When orthorhombic SSeSi (Cmmm) is calculated with r²SCAN+D3(BJ), the cell volume (12 atoms) is 297.0 Å³. We ran r2SCAN on rhombohedral Al4AsIn3P6 (R3m) and found that its volume of the unit cell (hexagonal axes, Z = 3) is 965.4 Å³. We ran r2SCAN on tetragonal Ca2Ge2MgPb (P-4m2) and found that its conventional cell volume (6 atoms) is 167.7 Å³ and its volume per atom is 27.95 Å³. When MoSi2-type PdTi2 is calculated with r²SCAN+SOC, the cell volume V is 95.53 Å³, the number of atoms in the cell is 6 and the volume per atom is 15.92 Å³. When cubic F6LuW (Fm-3m) is calculated with mBEEF, the volume of the unit cell (Z = 4) is 581.3 Å³. We ran r2SCAN on orthorhombic BaNi2Si (Pmmn) and found that its unit cell volume (8 atoms) is 157.9 Å³. We ran HISS on tetragonal GaIn4N5 (I-4) and found that its unit-cell volume is 284.7 Å³ and its number of atoms in the cell is 20. We ran r2SCAN on orthorhombic CsN20Si10Ta4W (Amm2) and found that its cell volume V (Z = 2) is 963.4 Å³.